When Ca4MgRu (C2/c) is calculated with r²SCAN, the absolute value of eQV_zz/h at the ruthenium nucleus is 69.0 MHz and the highest pure quadrupole resonance frequency of ruthenium is 20.0 MHz.
When orthorhombic CuSrGe (Imm2) is calculated with r²SCAN, the absolute value of eQV_zz/h at the germanium nucleus is 66.2 MHz and the highest pure quadrupole resonance frequency of germanium is 11.0 MHz.
We ran r²SCAN on tetragonal AgCuSrSi2 (I-4m2) and found that its absolute value of eQV_zz/h at the copper nucleus is 1.96 MHz, its highest pure quadrupole resonance frequency of copper is 0.981 MHz, its EFG Vzz (Ag) is -0.69 ×10²¹ V/m², its EFG asymmetry parameter η at the Ag site is 0.00, its EFG Vzz (Si) is 0.63 ×10²¹ V/m² and its EFG asymmetry parameter η at the Si site is 0.36.
We ran r²SCAN on tetragonal CrGeON (P4/mmm) and found that its absolute value of eQV_zz/h at the germanium nucleus is 32.7 MHz, its highest pure quadrupole resonance frequency of germanium is 5.44 MHz, its EFG Vzz (O) is 1.77 ×10²¹ V/m², its EFG asymmetry parameter η at the O site is 0.00, its absolute value of eQV_zz/h at the oxygen nucleus is 1.09 MHz and its highest pure quadrupole resonance frequency of oxygen is 0.328 MHz.
When rhombohedral TaAc2NaS6 (R-3) is calculated with r²SCAN+rVV10, the absolute value of eQV_zz/h at the sulfur nucleus is 4.46 MHz and the highest pure quadrupole resonance frequency of sulfur is 2.53 MHz.
When Sr2MgZrS5 (Cmc21) is calculated with r²SCAN, the absolute value of eQV_zz/h at the zirconium nucleus is 25.7 MHz and the highest pure quadrupole resonance frequency of zirconium is 7.28 MHz.
When Sc4CuZn2Ga (R-3m) is calculated with r²SCAN, the absolute value of eQV_zz/h at the zinc nucleus is 1.04 MHz, the highest pure quadrupole resonance frequency of zinc is 0.312 MHz, the EFG Vzz (Ga) is -0.70 ×10²¹ V/m², the EFG asymmetry parameter η at the Ga site is 0.00, the absolute value of eQV_zz/h at the gallium nucleus is 2.88 MHz and the highest pure quadrupole resonance frequency of gallium is 1.44 MHz.
When tetragonal BeLi2GeSe4 (I-4) is calculated with r²SCAN, the absolute value of eQV_zz/h at the germanium nucleus is 0.807 MHz, the highest pure quadrupole resonance frequency of germanium is 0.134 MHz, the EFG Vzz (Se) is 34.7 ×10²¹ V/m² and the EFG asymmetry parameter η at the Se site is 0.40.
We ran r²SCAN on monoclinic Cr6Mo2V (C2/m) and found that its absolute value of eQV_zz/h at the molybdenum nucleus is 0.792 MHz and its highest pure quadrupole resonance frequency of molybdenum is 0.230 MHz.
We ran r²SCAN on hexagonal Al3CoNb3Si2 (P-62m) and found that its absolute value of eQV_zz/h at the cobalt nucleus is 28.6 MHz, its highest pure quadrupole resonance frequency of cobalt is 6.13 MHz, its EFG Vzz (Al) is -1.39 ×10²¹ V/m², its EFG asymmetry parameter η at the Al site is 0.20, its absolute value of eQV_zz/h at the aluminum nucleus is 4.94 MHz and its highest pure quadrupole resonance frequency of aluminum is 1.47 MHz.
When hexagonal GaPtNi (P63/mmc) is calculated with r²SCAN, the absolute value of eQV_zz/h at the gallium nucleus is 30.5 MHz and the highest pure quadrupole resonance frequency of gallium is 15.2 MHz.
When tetragonal Sn2Ru2LaB (P4/mmm) is calculated with r²SCAN, the absolute value of eQV_zz/h at the ruthenium nucleus is 40.0 MHz, the highest pure quadrupole resonance frequency of ruthenium is 11.9 MHz, the EFG Vzz (Sn) is 8.16 ×10²¹ V/m², the EFG asymmetry parameter η at the Sn site is 0.00, the EFG Vzz (B) is 1.85 ×10²¹ V/m² and the EFG asymmetry parameter η at the B site is 0.00.
We ran r²SCAN on tetragonal Cu2LaSiP (I4mm) and found that its absolute value of eQV_zz/h at the copper nucleus is 7.15 MHz, its highest pure quadrupole resonance frequency of copper is 3.69 MHz, its EFG Vzz (Si) is 4.80 ×10²¹ V/m², its EFG asymmetry parameter η at the Si site is 0.00, its EFG Vzz (P) is 5.38 ×10²¹ V/m² and its EFG asymmetry parameter η at the P site is 0.00.